{"compound": "Ga1 Mg4 Sn3", "space_group": "Pmm2", "system": "119Sn Mössbauer spectrum", "method": "DFT (r2SCAN)", "mean isomer shift δ with respect to CaSnO₃ or SnO₂ [mm/s]": 2.15}